GdPtP in P-6m2
functional: DFT (PBEsol)
cell volume V: 56.61 Å³
number of atoms in the cell: 3
volume per atom: 18.87 Å³

Hg4STe3 in P3m1
functional: Stillinger-Weber (force field)
cell volume V: 250.2 Å³
number of atoms in the cell: 8
volume per atom: 31.28 Å³

monoclinic Ga4NP2As in Cm, monoclinic
functional: DFT (r2SCAN)
cell volume V: 292.0 Å³
number of formula units Z: 2

tetragonal PtNi2Ga in P4/mmm, tetragonal
functional: DFT (PBEsol)
cell volume V: 49.28 Å³
number of atoms in the cell: 4